Computed values

[r²SCAN] Mg2HfZr2 in I4/mmm, No. 139: states at the Fermi level = 0.69 per eV per atom
[r²SCAN] Sc2Zr2Ir3 in R-3m, No. 166: states at the Fermi level = 0.38 per eV per atom
[r²SCAN] BaRh2Ge2 in P2_1/c, No. 14: states at the Fermi level = 0.35 per eV per atom
[r2SCAN+rVV10] Li2PdBr5 in Cmcm, No. 63: states at the Fermi level = 0.079 per eV per atom
[r²SCAN] VCrMn2 in P4/mmm, No. 123: states at the Fermi level = 0.31 per eV per atom
[r²SCAN] Sr2Cu4ZnGe3 in P-4m2: states at the Fermi level = 0.44 per eV per atom
[r²SCAN] Ti2VS4 in C2/m, No. 12: states at the Fermi level = 0.31 per eV per atom
[r²SCAN] HfNbAl4 in F-43m, No. 216: states at the Fermi level = 0.33 per eV per atom
[r²SCAN] FeNi7Pd2 in P2/m, No. 10: states at the Fermi level = 0.96 per eV per atom
[r²SCAN] VFe4Ga in C2/m, No. 12: states at the Fermi level = 0.59 per eV per atom
[r²SCAN] HfZrZn2Al in Amm2: states at the Fermi level = 0.41 per eV per atom
[r²SCAN] Fe3Ni20B6 in Fm-3m: states at the Fermi level = 0.52 per eV per atom
[r2SCAN+rVV10] La2Co in C2/m: states at the Fermi level = 0.62 per eV per atom
[r²SCAN] SrCu2Si2 in I4/mmm, No. 139: states at the Fermi level = 0.31 per eV per atom
[r2SCAN+U] Ni3Sn(PO4)4 in Pm, No. 6: states at the Fermi level = 0.080 per eV per atom
[r²SCAN] NbNi4P16 in C2/c, No. 15: states at the Fermi level = 0.31 per eV per atom